Calculated properties

* CrCa₂N₃ [P1̄], negative charge carriers (e⁻): r²SCAN with spin–orbit coupling (remark: The undoped crystal's own electrons and holes change the coefficient by 10 μV/K or more up to 10¹⁹ per cm³ at 900 K, and the second set's often at heavier doping and lower temperature too. Those values hang on the gap, and on giving electrons and holes the same relaxation time. r2SCAN usually makes a gap too narrow. HSE06 gives these bands a gap of 2.04 eV) Seebeck coefficient (1e+18 cm⁻³ doping, 300 K) -636 μV K⁻¹, Seebeck coefficient (1e+19 cm⁻³ doping, 300 K) -438 μV K⁻¹, Seebeck coefficient (1e+20 cm⁻³ doping, 300 K) -246 μV K⁻¹, Seebeck coefficient (1e+21 cm⁻³ doping, 300 K) -84 μV K⁻¹
* MgMoO4 [C2/c], holes: HSE06 with spin–orbit coupling Seebeck coefficient (1e+18 cm⁻³ doping, 300 K) 613 μV K⁻¹, Seebeck coefficient (1e+19 cm⁻³ doping, 300 K) 415 μV K⁻¹, Seebeck coefficient (1e+20 cm⁻³ doping, 300 K) 217 μV K⁻¹, Seebeck coefficient (1e+21 cm⁻³ doping, 300 K) 51 μV K⁻¹
* ZrMgN₂ [R3̄m], negative charge carriers (e⁻): HSE06 with spin–orbit coupling Seebeck coefficient (1e+18 cm⁻³ doping, 300 K) -488 μV K⁻¹, Seebeck coefficient (1e+19 cm⁻³ doping, 300 K) -293 μV K⁻¹, Seebeck coefficient (1e+20 cm⁻³ doping, 300 K) -120 μV K⁻¹, Seebeck coefficient (1e+21 cm⁻³ doping, 300 K) -31 μV K⁻¹
* Ruddlesden–Popper Ti₂Nd₂O₅S₂, hole carriers: HSE06 hybrid DFT Seebeck coefficient (1e+18 cm⁻³ doping, 300 K) 557 μV K⁻¹, Seebeck coefficient (1e+19 cm⁻³ doping, 300 K) 359 μV K⁻¹, Seebeck coefficient (1e+20 cm⁻³ doping, 300 K) 162 μV K⁻¹, Seebeck coefficient (1e+21 cm⁻³ doping, 300 K) 42 μV K⁻¹
* Sc₄Ba₃O₉ [R3̄], negative charge carriers (e⁻): r²SCAN with spin–orbit coupling Seebeck coefficient (1e+18 cm⁻³ doping, 300 K) -700 μV K⁻¹, Seebeck coefficient (1e+19 cm⁻³ doping, 300 K) -502 μV K⁻¹, Seebeck coefficient (1e+20 cm⁻³ doping, 300 K) -306 μV K⁻¹, Seebeck coefficient (1e+21 cm⁻³ doping, 300 K) -123 μV K⁻¹
* cubic BaF₂, hole carriers: r²SCAN with spin–orbit coupling (remark: The holes are so heavy that they may hop rather than move in bands, which the calculation assumes) Seebeck coefficient (1e+18 cm⁻³ doping, 300 K) 883 μV K⁻¹, Seebeck coefficient (1e+19 cm⁻³ doping, 300 K) 684 μV K⁻¹, Seebeck coefficient (1e+20 cm⁻³ doping, 300 K) 486 μV K⁻¹, Seebeck coefficient (1e+21 cm⁻³ doping, 300 K) 287 μV K⁻¹
* MgGeP2 [I-42d], electrons: r²SCAN with spin–orbit coupling Seebeck coefficient (1e+18 cm⁻³ doping, 300 K) -508 μV K⁻¹, Seebeck coefficient (1e+19 cm⁻³ doping, 300 K) -315 μV K⁻¹, Seebeck coefficient (1e+20 cm⁻³ doping, 300 K) -141 μV K⁻¹, Seebeck coefficient (1e+21 cm⁻³ doping, 300 K) -44 μV K⁻¹
* Cu2MgSe2 [R-3m], holes: HSE06 with spin–orbit coupling Seebeck coefficient (1e+18 cm⁻³ doping, 300 K) 485 μV K⁻¹, Seebeck coefficient (1e+19 cm⁻³ doping, 300 K) 306 μV K⁻¹, Seebeck coefficient (1e+20 cm⁻³ doping, 300 K) 188 μV K⁻¹, Seebeck coefficient (1e+21 cm⁻³ doping, 300 K) 70 μV K⁻¹
* Sc₃LaS₆ [P2₁/m], hole carriers: r²SCAN with spin–orbit coupling (remark: The undoped crystal's own electrons and holes change the coefficient by 10 μV/K or more up to 10¹⁸ per cm³ at 900 K, and the second set's often at heavier doping and lower temperature too. Those values hang on the gap, and on giving electrons and holes the same relaxation time. r2SCAN usually makes a gap too narrow. HSE06 gives these bands a gap of 1.45 eV) Seebeck coefficient (1e+18 cm⁻³ doping, 300 K) 446 μV K⁻¹, Seebeck coefficient (1e+19 cm⁻³ doping, 300 K) 253 μV K⁻¹, Seebeck coefficient (1e+20 cm⁻³ doping, 300 K) 93 μV K⁻¹
* AgYTe₂ [P4̄2₁m], hole carriers: HSE06 with spin–orbit coupling Seebeck coefficient (1e+18 cm⁻³ doping, 300 K) 388 μV K⁻¹, Seebeck coefficient (1e+19 cm⁻³ doping, 300 K) 214 μV K⁻¹, Seebeck coefficient (1e+20 cm⁻³ doping, 300 K) 95 μV K⁻¹, Seebeck coefficient (1e+21 cm⁻³ doping, 300 K) 32 μV K⁻¹
* TbCl₂F [C2/c], hole carriers: HSE06 hybrid DFT Seebeck coefficient (1e+18 cm⁻³ doping, 300 K) 682 μV K⁻¹, Seebeck coefficient (1e+19 cm⁻³ doping, 300 K) 484 μV K⁻¹, Seebeck coefficient (1e+20 cm⁻³ doping, 300 K) 289 μV K⁻¹, Seebeck coefficient (1e+21 cm⁻³ doping, 300 K) 119 μV K⁻¹
* HoO₃H₃ [P6₃/m], negative charge carriers (e⁻): r²SCAN with spin–orbit coupling Seebeck coefficient (1e+18 cm⁻³ doping, 300 K) -421 μV K⁻¹, Seebeck coefficient (1e+19 cm⁻³ doping, 300 K) -229 μV K⁻¹, Seebeck coefficient (1e+20 cm⁻³ doping, 300 K) -78 μV K⁻¹
* Na₂BaMgP₂O₈ [P3̄], hole carriers: r²SCAN with spin–orbit coupling Seebeck coefficient (1e+18 cm⁻³ doping, 300 K) 784 μV K⁻¹, Seebeck coefficient (1e+19 cm⁻³ doping, 300 K) 586 μV K⁻¹, Seebeck coefficient (1e+20 cm⁻³ doping, 300 K) 389 μV K⁻¹, Seebeck coefficient (1e+21 cm⁻³ doping, 300 K) 201 μV K⁻¹
* GaCdPS [R3m], negative charge carriers (e⁻): r²SCAN with spin–orbit coupling Seebeck coefficient (1e+18 cm⁻³ doping, 300 K) -235 μV K⁻¹, Seebeck coefficient (1e+19 cm⁻³ doping, 300 K) -83 μV K⁻¹, Seebeck coefficient (1e+20 cm⁻³ doping, 300 K) -26 μV K⁻¹
* Rb₂SeCl₆ [Fm3̄m], negative charge carriers (e⁻): HSE06 with spin–orbit coupling Seebeck coefficient (1e+18 cm⁻³ doping, 300 K) -530 μV K⁻¹, Seebeck coefficient (1e+19 cm⁻³ doping, 300 K) -334 μV K⁻¹, Seebeck coefficient (1e+20 cm⁻³ doping, 300 K) -152 μV K⁻¹, Seebeck coefficient (1e+21 cm⁻³ doping, 300 K) -41 μV K⁻¹
* wurtz-stannite ZnCu₂SiS₄, hole carriers: r²SCAN with spin–orbit coupling Seebeck coefficient (1e+18 cm⁻³ doping, 300 K) 534 μV K⁻¹, Seebeck coefficient (1e+19 cm⁻³ doping, 300 K) 338 μV K⁻¹, Seebeck coefficient (1e+20 cm⁻³ doping, 300 K) 162 μV K⁻¹, Seebeck coefficient (1e+21 cm⁻³ doping, 300 K) 67 μV K⁻¹
* GaInZnSe₃S [P1], hole carriers: HSE06 with spin–orbit coupling Seebeck coefficient (1e+18 cm⁻³ doping, 300 K) 479 μV K⁻¹, Seebeck coefficient (1e+19 cm⁻³ doping, 300 K) 292 μV K⁻¹, Seebeck coefficient (1e+20 cm⁻³ doping, 300 K) 157 μV K⁻¹, Seebeck coefficient (1e+21 cm⁻³ doping, 300 K) 64 μV K⁻¹
* GaBiSrO₄ [Cmcm], hole carriers: HSE06 with spin–orbit coupling Seebeck coefficient (1e+18 cm⁻³ doping, 300 K) 611 μV K⁻¹, Seebeck coefficient (1e+19 cm⁻³ doping, 300 K) 414 μV K⁻¹, Seebeck coefficient (1e+20 cm⁻³ doping, 300 K) 227 μV K⁻¹, Seebeck coefficient (1e+21 cm⁻³ doping, 300 K) 94 μV K⁻¹
* PaCl₅ [C2/c], negative charge carriers (e⁻): HSE06 with spin–orbit coupling (remark: The electrons are so heavy that they may hop rather than move in bands, which the calculation assumes) Seebeck coefficient (1e+18 cm⁻³ doping, 300 K) -816 μV K⁻¹, Seebeck coefficient (1e+19 cm⁻³ doping, 300 K) -618 μV K⁻¹, Seebeck coefficient (1e+20 cm⁻³ doping, 300 K) -419 μV K⁻¹, Seebeck coefficient (1e+21 cm⁻³ doping, 300 K) -213 μV K⁻¹
* KP [P2₁2₁2₁], hole carriers: HSE06 with spin–orbit coupling Seebeck coefficient (1e+18 cm⁻³ doping, 300 K) 563 μV K⁻¹, Seebeck coefficient (1e+19 cm⁻³ doping, 300 K) 366 μV K⁻¹, Seebeck coefficient (1e+20 cm⁻³ doping, 300 K) 180 μV K⁻¹, Seebeck coefficient (1e+21 cm⁻³ doping, 300 K) 63 μV K⁻¹
* ZnHgS₂ [P4̄m2], negative charge carriers (e⁻): r²SCAN with spin–orbit coupling Seebeck coefficient (1e+18 cm⁻³ doping, 300 K) -224 μV K⁻¹, Seebeck coefficient (1e+19 cm⁻³ doping, 300 K) -78 μV K⁻¹, Seebeck coefficient (1e+20 cm⁻³ doping, 300 K) -23 μV K⁻¹
* Mg₃N₂ [R3̄c], negative charge carriers (e⁻): r²SCAN with spin–orbit coupling Seebeck coefficient (1e+18 cm⁻³ doping, 300 K) -294 μV K⁻¹, Seebeck coefficient (1e+19 cm⁻³ doping, 300 K) -121 μV K⁻¹, Seebeck coefficient (1e+20 cm⁻³ doping, 300 K) -32 μV K⁻¹
* AlAuTe₂ [Ibam], negative charge carriers (e⁻): r²SCAN with spin–orbit coupling Seebeck coefficient (1e+18 cm⁻³ doping, 300 K) -313 μV K⁻¹, Seebeck coefficient (1e+19 cm⁻³ doping, 300 K) -136 μV K⁻¹, Seebeck coefficient (1e+20 cm⁻³ doping, 300 K) -37 μV K⁻¹